Computed values

ordered Ta0.5Nb0.5N (P-6m2), partner: Zn(0001), face: (0 0 1)
functional: r2SCAN+rVV10
work of adhesion to Zn(0001) (r2SCAN+rVV10): 3.48 J m⁻²